First-principles data

Within r2SCAN+rVV10, Cl₉Li₂PbRb₃ (#164) is found to have a m_e* (DOS) of 0.51 m_0, a N_C (300 K) of 9.2e+18 cm⁻³, a gap to the next-higher conduction band of 4.97 eV, a hole effective mass m_p* of 2.9 m_0, a hole DOS mass m_dh of 4.4 m_0 and a valence band effective density of states N_v at 300 K of 2.3e+20 cm⁻³. Within DFT (r2SCAN), BiIn₁₆Sn₁₂ (#8) is found to have an indium 5s occupation number per atom of 1.3, a centre of gravity of the occupied In 5s states with respect to the Fermi energy of -4.79 eV, an indium 5p occupation number per atom of 1.7, a centre of gravity of the occupied In 5p states with respect to the Fermi energy of -3.56 eV, a tin 5s occupation number per atom of 1.5 and a centre of gravity of the occupied Sn 5s states with respect to the Fermi energy of -6.83 eV.